With HSE06, we obtain for C_N-Vac_Ga in GaN (remark: C_N–v_Ga can rearrange into a lower defect; shallow levels aren't counted) a lowest stable q of -3 e.
Calculations on Vac_Si-Fᵢ in 4H-SiC with HSE06 (remark: v_Si–F_i can rearrange into a lower defect; shallow levels aren't counted) yield a lowest stable q of -3 e.
With HSE06, we obtain for F on O's site next to Si on Ge's site in α-quartz GeO2 [P3121] (remark: F_O–Si_Ge(-1) has rearranged away from the named sites; shallow levels aren't counted) a lowest stable q of -1 e.